Computed values

We ran PET-OMAD-S (machine-learned potential) on monoclinic KH₂N (No. 8) and found that its conventional cell volume is 106.2 Å³ and its number of atoms in the cell is 8.
We ran PET-OMat-S (machine-learned potential) on orthorhombic BaGa₂SiIn (No. 42) and found that its cell volume is 493.8 Å³, its number of atoms in the cell is 20 and its volume per atom is 24.69 Å³.
When Ba2BeP2 (Ibam) is calculated with SCAN, the unit-cell volume is 535.0 Å³ and the number of atoms in the cell is 20.
When MoWS2Te2 (P-6m2) is calculated with PBE+D3(BJ), the volume of the conventional unit cell (6 atoms) is 123.0 Å³.
We ran rVV10 on orthorhombic MnFePBr (No. 25) and found that its unit-cell volume (Z = 1) is 74.40 Å³.
When tetragonal In₁₄GaSn (No. 123) is calculated with r²SCAN, the volume of the conventional unit cell is 414.2 Å³, the number of formula units Z is 1 and the volume per atom is 25.89 Å³.
When monoclinic chromium(II) fluoride (No. 14) is calculated with r2SCAN+U+rVV10, the cell volume V is 221.0 Å³, the number of atoms in the cell is 18 and the volume per atom is 12.28 Å³.
We ran r²SCAN on hexagonal Ra₃GaN₃ (No. 176) and found that its unit cell volume (14 atoms) is 353.4 Å³ and its volume per atom is 25.24 Å³.
We ran r²SCAN on hexagonal YW₂B₆ (No. 191) and found that its unit cell volume (9 atoms) is 86.23 Å³ and its volume per atom is 9.581 Å³.
We ran r²SCAN on tetragonal Mg₂ZnF₆ (No. 136) and found that its conventional cell volume (Z = 2) is 199.4 Å³.
When trigonal InGaPSb (No. 156) is calculated with PBE, the unit cell volume (8 atoms) is 225.7 Å³ and the volume per atom is 28.21 Å³.
When Ti6PdSb2 (P-62m) is calculated with rMS-RPBEl, the unit cell volume is 163.1 Å³, the number of formula units Z is 1 and the volume per atom is 18.12 Å³.